With r2SCAN+rVV10, we obtain for Ba₇Br₂Cl₁₂ [P6̄, no. 174] a volume of 30.1 Å³/atom. With r2SCAN+rVV10, we obtain for BiHg₂KRbSb [P3m1, no. 156] a nearest neighbours (Hg–Sb) of 2.83 Å, a nearest neighbours (Hg–Bi) of 2.85 Å, a nearest neighbours (K–Hg) of 3.62 Å and a nearest neighbours (Rb–Bi) of 3.84 Å. With DFT (r2SCAN), we obtain for V₄Hf₂CN₅ [P3m1, no. 156] a density of states within about 0.4 eV of the Fermi level of 0.611 states/eV per atom. Calculations on Ga₂CuAsSe₂ [I4̄m2, no. 119] (at 600 K) with DFT (r2SCAN) yield a median free path (heat carriers) of 55 nm, a median speed (heat carriers) of 2.3 km/s and a median lifetime (heat carriers) of 19 ps. With r2SCAN+rVV10 with HSE06 band edges, we obtain for Nb₂O₅(100) with a ZrTe(101̄1) overlayer (remark: this method failed a lab check: a barrier's change between two metals on one substrate) an electron barrier of 0.24 eV and a hole barrier of 3.86 eV. Calculations on electrons in the conduction band of cesium holmium sulfide CsHoS₂ [R3̄m, no. 166] with hybrid DFT (HSE06) yield a Seebeck coefficient at 900 K (doping 1e+18 per cm³) of -651 μV/K, a Seebeck coefficient at 900 K (doping 1e+19 per cm³) of -454 μV/K, a Seebeck coefficient at 900 K (doping 1e+20 per cm³) of -260 μV/K and a Seebeck coefficient at 900 K (doping 1e+21 per cm³) of -98 μV/K. Calculations on Y5GeSe4 [Immm] with DFT (r2SCAN) yield an energy of formation of -1.89 eV/atom. Calculations on Sc₂CoIr intermetallic [P4/mmm, no. 123] with DFT (r2SCAN) yield an elastic constant (C11) of 237 GPa, an elastic constant (C12) of 89.2 GPa, an elastic constant (C13) of 88.3 GPa, an elastic constant (C33) of 252 GPa, an elastic constant (C44) of 77.7 GPa and an elastic constant (C66) of 67.8 GPa. With DFT (r2SCAN), we obtain for the scandium bismuth telluride Sc₅Bi₄Te [I4/m, no. 87] an energy of formation of -0.94 eV/atom. With r2SCAN with spin–orbit coupling, we obtain for epsilon-InSe [P-6m2] (remark: The undoped crystal's own electrons and holes change the coefficient by 10 μV/K or more up to 10¹⁸ per cm³ at 900 K, and the second set's often at heavier doping and lower temperature too. Those values hang on the gap, and on giving electrons and holes the same relaxation time. r2SCAN usually makes a gap too narrow. HSE06 gives these bands a gap of 1.13 eV) a undoped conductivity over relaxation time (600 K) of 0.0012 ×10¹⁸ per Ω m s and a undoped conductivity over relaxation time (900 K) of 0.029 ×10¹⁸ per Ω m s. With r2SCAN+rVV10, we obtain for the yttrium scandium telluride Y₄ScTe₅ [I4/m, no. 87] an interband ε2 (3 eV) of 3.0 and an interband ε2 (5 eV) of 8.9. With r2SCAN+rVV10 shifted to the HSE06 gap, we obtain for Cd2PtBr8 [C2/m] a theoretical onset above band gap of 0.10 eV, an onset of direct absorption at 10 per μm of 2.54 eV, a direct absorption at 589 nm of 0.00 per μm and an efficiency of an ideal solar cell 0.5 μm thick by direct absorption of 12.2 %. Calculations on the cobalt copper silver antimonide Co₃Cu₂AgSb₆ [R3̄, no. 148] with hybrid DFT (HSE06) yield a theoretical band gap of 0.00 eV. With DFT (r2SCAN), we obtain for the calcium iridium silicide CaIr₂Si₂ [I4/mmm, no. 139] a mean Bader basin volume (Ca) of 12.5 Å³, a mean Bader basin volume (Ir) of 22.7 Å³ and a mean Bader basin volume (Si) of 12.7 Å³. With r2SCAN+U, we obtain for V6O7F5 [P1] an energy above hull of 28 meV/atom and a density of 4.41 g/cm³. With DFT (r2SCAN), we obtain for the rubidium iridium selenide RbIrSe₂ [R3m, no. 160] a density of 7.444 g/cm³, a mean distance to the nearest neighbour of 2.740 Å, a lattice constant a of 3.888 Å, a lattice constant c of 22.26 Å and a mean distance from the Rb site to its 16 nearest neighbours of 3.764 Å. Calculations on Li₂B₂₄C [P4̄n2, no. 118] with DFT (r2SCAN) yield a reflectance (450 nm) of 16 %, a reflectance (550 nm) of 17 %, a reflectance (633 nm) of 23 % and a reflectance (650 nm) of 24 %. With DFT (r2SCAN), we obtain for CaLaPtGe2 [C2/m] an elastic constant (C46) of 1.8 GPa. Calculations on the strontium copper tin antimonide Sr₂Cu₄SnSb₃ [P4̄m2, no. 115] with DFT (r2SCAN) yield a states at the Fermi level per eV per atom of its element (Sr 4d) of 0.21, a states at the Fermi level per eV per atom of its element (Cu 3d) of 0.15, a states at the Fermi level per eV per atom of its element (Sn 5s) of 0.070, a states at the Fermi level per eV per atom of its element (Sn 5p) of 0.48, a states at the Fermi level per eV per atom of its element (Sb 5s) of 0.030 and a states at the Fermi level per eV per atom of its element (Sb 5p) of 0.47. Calculations on a (112̄0)-oriented ZnMgSeS surface [R3m, no. 160] (ZnMgSeS-terminated, with ZnMgSeS beneath) with DFT (r2SCAN) yield an outer atoms move out from slab middle (Mg) of -0.37 Å, an outer atoms move out from slab middle (Zn) of -0.46 Å, an outer atoms move out from slab middle (Se) of 0.16 Å and an outer atoms move out from slab middle (S) of 0.08 Å. Calculations on a Sb substitutional on Ti in a-TiO₂ (mean over sites, Fermi level at the valence band's top, against rhombohedral Sb and ω-Ti) with DFT (r2SCAN) (remark: the same calculation in HSE06 failed its lab check; a learned potential made the glass) yield a formation energy (charge +1) of 3.85 eV, a formation energy (charge 0) of 6.72 eV and a formation energy (charge -1) of 8.45 eV. Calculations on the (101) surface of Zr4PtSi [P4/mcc] (6.2 Å film) with DFT (r2SCAN) yield a work function of 3.50 eV. Calculations on HfTaNi₄ intermetallic [Imma, no. 74] with DFT (r2SCAN) yield a states at the Fermi level per eV per atom of its element (Hf 5d) of 0.34, a states at the Fermi level per eV per atom of its element (Ta 5d) of 0.38 and a states at the Fermi level per eV per atom of its element (Ni 3d) of 0.28. With DFT (r2SCAN), we obtain for CaY3In4 [R-3m] a mean Bader basin volume (Ca) of 14.8 Å³, a mean Bader basin volume (Y) of 18.8 Å³ and a mean Bader basin volume (In) of 35.9 Å³. With DFT (r2SCAN), we obtain for GeB₄CO₆ [F4̄3m, no. 216] a volume of 7.8 Å³/atom. With DFT (r2SCAN), we obtain for the (101) facet of strontium silver silicide SrAg₂Si₂ [I4/mmm, no. 139] (Ag-terminated, with Si beneath) a work function of 4.69 eV. Calculations on Sc₂AgAl₂ intermetallic [P4/mbm, no. 127] with DFT (r2SCAN) yield a states at the Fermi level per eV per atom of its element (Sc 3d) of 1.13, a states at the Fermi level per eV per atom of its element (Ag 4d) of 0.074 and a states at the Fermi level per eV per atom of its element (Al 3p) of 0.31. Calculations on NiBr₂(0001) with an AgInO₂(112̄0) overlayer with r2SCAN+rVV10 yield a work of separation of 0.35 J/m², a shortest distance across of 3.14 Å and an interface dipole of 0.05 eV. Calculations on BaIr2Sb2 [P21/m] with DFT (r2SCAN) yield a states at the Fermi level of 0.50 per eV per atom. Calculations on Co₃Ca₅Si₄O₁₆ [P1̄, no. 2] with r2SCAN+U yield a mean Bader basin volume (Ca) of 12.0 Å³, a mean Bader basin volume (Co) of 10.0 Å³, a mean Bader basin volume (Si) of 2.9 Å³ and a mean Bader basin volume (O) of 15.7 Å³. Calculations on hole transport in olivine-type Mg₂SiS₄ with r2SCAN with spin–orbit coupling yield a Seebeck coefficient at 300 K (doping 1e+18 per cm³) of 505 μV/K, a Seebeck coefficient at 300 K (doping 1e+19 per cm³) of 309 μV/K, a Seebeck coefficient at 300 K (doping 1e+20 per cm³) of 134 μV/K and a Seebeck coefficient at 300 K (doping 1e+21 per cm³) of 51 μV/K. With DFT (r2SCAN), we obtain for a Tl/InAs(001) Schottky junction an interface energy of 0.56 J/m².